1. LaBi2Sb2 (Cmcm): r2SCAN+rVV10 real permittivity ε′ at 633 nm -4.3, absorptive part ε2 of the complex permittivity for 633 nm light 25
2. EuCo2P2 (I4/mmm): DFT (r2SCAN) real permittivity ε′ at 633 nm 0.76, absorptive part ε2 of the complex permittivity for 633 nm light 11
3. ZrTi (Pmma): DFT (r2SCAN) real permittivity ε′ at 633 nm -0.12, absorptive part ε2 of the complex permittivity for 633 nm light 29
4. Cr3S4 (Fd-3m): DFT (r2SCAN) real permittivity ε′ at 633 nm 4.4, absorptive part ε2 of the complex permittivity for 633 nm light 8.5
5. Ca5Pt2Au2 (Cmce): DFT (r2SCAN) real permittivity ε′ at 633 nm -4.6, absorptive part ε2 of the complex permittivity for 633 nm light 12
6. LaNi2Al3 (Cmcm): DFT (r2SCAN) real permittivity ε′ at 633 nm 5.6, absorptive part ε2 of the complex permittivity for 633 nm light 17
7. VMnCo4Si2 (R-3m): DFT (r2SCAN) real permittivity ε′ at 633 nm 13, absorptive part ε2 of the complex permittivity for 633 nm light 15
8. Sr3Cu4Sb4 (Immm): DFT (r2SCAN) real permittivity ε′ at 633 nm 18, absorptive part ε2 of the complex permittivity for 633 nm light 14
9. Rb4InGe3Br12 (Im-3m): r2SCAN+rVV10 real permittivity ε′ at 633 nm 8.2, absorptive part ε2 of the complex permittivity for 633 nm light 1.3
10. Ca2Ni3AlP4 (P-4m2): DFT (r2SCAN) real permittivity ε′ at 633 nm 6.5, absorptive part ε2 of the complex permittivity for 633 nm light 10
11. BaAuIn4 (Cmcm): DFT (r2SCAN) real permittivity ε′ at 633 nm -16, absorptive part ε2 of the complex permittivity for 633 nm light 20
12. Ta3Nb4W (P4/mmm): DFT (r2SCAN) real permittivity ε′ at 633 nm -0.43, absorptive part ε2 of the complex permittivity for 633 nm light 16
13. CaLaRhCu (Amm2): DFT (r2SCAN) real permittivity ε′ at 633 nm -1.9, absorptive part ε2 of the complex permittivity for 633 nm light 19
14. RhCu4Zn5 (P4/mmm): DFT (r2SCAN) real permittivity ε′ at 633 nm -14, absorptive part ε2 of the complex permittivity for 633 nm light 9.3
15. Pd4CuIn (C2/m): DFT (r2SCAN) real permittivity ε′ at 633 nm -7.7, absorptive part ε2 of the complex permittivity for 633 nm light 16
16. PdSi4P4 (P1): DFT (r2SCAN) real permittivity ε′ at 633 nm 16, absorptive part ε2 of the complex permittivity for 633 nm light 10